BEEF-vdW predicts that Bi3Sb2Se (P-3m1, #164) has a unit cell volume of 194.1 Å³ and a number of atoms in the cell of 6.
r2SCAN gives LiURuO6 (P-31c) a unit-cell volume (Z = 2) of 204.7 Å³ and a volume per atom of 11.37 Å³.
r2SCAN+rVV10 gives RbLiHfF6 (F-43m, #216) a cell volume V (Z = 4) of 544.7 Å³.
r2SCAN gives W2Se3S (Pnma, #62) a conventional cell volume of 508.3 Å³ and a number of atoms in the cell of 24.
PET-OMAD-S+D3(BJ) (machine-learned potential) gives Sr3AsBr3 (Pm-3m) a cell volume (7 atoms) of 227.0 Å³ and a volume per atom of 32.43 Å³.
PET-OMAD-S (machine-learned potential) gives TiGeO4 (Cmmm, #65) a cell volume (12 atoms) of 118.7 Å³.
PBEsol gives TaCrIr6 (P4/mmm, #123) a unit-cell volume (Z = 1) of 112.9 Å³ and a volume per atom of 14.12 Å³.
PET-OMat-S (machine-learned potential) predicts that Pb5S4Te (R-3m, #166) has a unit cell volume (hexagonal axes, 30 atoms) of 858.4 Å³.
r2SCAN gives Au5BiO5 (C2/m, #12) a unit-cell volume of 345.7 Å³ and a number of formula units Z of 2.
r2SCAN+rVV10 gives Cu2Cd2Zn5GeS10 (C2, #5) a conventional cell volume (40 atoms) of 798.0 Å³ and a volume per atom of 19.95 Å³.
HSE06+D3(BJ) predicts that 1T-TiTe2 (P-3m1) has a unit cell volume (3 atoms) of 73.34 Å³.
r2SCAN+rVV10 predicts that As2TeSe2 (C2/m, #12) has a volume of the unit cell of 521.4 Å³ and a number of atoms in the cell of 20.
HSE06 gives CaAg3Al2 (Cmmm, #65) a unit cell volume (12 atoms) of 238.8 Å³.
r2SCAN gives CaRhP (I41md) a volume of the conventional unit cell of 228.5 Å³ and a number of formula units Z of 4.
PBEsol gives NaZrPO5 (C2/c, #15) a volume of the unit cell (32 atoms) of 410.8 Å³ and a volume per atom of 12.84 Å³.
PBEsol gives Cs2SeCl4Br2 (I4/mmm) a unit cell volume of 563.8 Å³ and a number of formula units Z of 2.
r2SCAN+U predicts that Cu2Be4SiO8 (P42/mcm, #132) has a unit cell volume (30 atoms) of 257.7 Å³.
r2SCAN gives Sc2Ag2Cr3WO16 (P-4m2, #115) a unit cell volume of 306.5 Å³ and a number of atoms in the cell of 24.
LDA gives BaCa2S3 (Immm, #71) a conventional cell volume (Z = 2) of 300.5 Å³ and a volume per atom of 25.04 Å³.
BLYP gives Ru4HfZrSi4 (P4/mmm, #123) a volume of the conventional unit cell (10 atoms) of 164.5 Å³.
PBE+D3(BJ) gives In2GaSe2S (Cm, #8) a unit cell volume of 643.5 Å³ and a number of formula units Z of 4.
r2SCAN gives CaTiPt2Sn (I-4m2, #119) a unit cell volume of 206.6 Å³ and a number of atoms in the cell of 10.
r2SCAN+rVV10 predicts that KLaTi2O6 (I-42m) has a cell volume V (Z = 2) of 235.5 Å³.
PBE predicts that BaHgS2 (R-3m, #166) has a volume of the conventional unit cell (hexagonal axes) of 476.2 Å³ and a number of formula units Z of 3.
r2SCAN+rVV10 predicts that lead(II) oxide (P-421m, #113) has a unit cell volume (Z = 4) of 149.6 Å³.
r2SCAN gives ZnPdF5 (C2/c) a cell volume V (Z = 4) of 384.2 Å³.
r2SCAN+SOC predicts that Y2PtCu (Amm2, #38) has a unit cell volume of 174.7 Å³, a number of formula units Z of 2 and a volume per atom of 21.84 Å³.
r2SCAN predicts that CsK2Ag3C6 (C2/m, #12) has a unit-cell volume (Z = 2) of 633.6 Å³ and a volume per atom of 26.40 Å³.
PBEsol gives CaAsP (Pna21, #33) a unit cell volume (Z = 4) of 331.0 Å³ and a volume per atom of 27.59 Å³.
PBEsol gives AuAl3In2Se8 (P-4, #81) a unit cell volume of 355.8 Å³ and a number of atoms in the cell of 14.
r2SCAN predicts that BaHg2P2 (P-3m1) has a volume of the unit cell of 129.4 Å³ and a number of formula units Z of 1.
r2SCAN predicts that BaSr3Ca2 (P4/mmm, #123) has a volume of the conventional unit cell of 318.6 Å³ and a number of formula units Z of 1.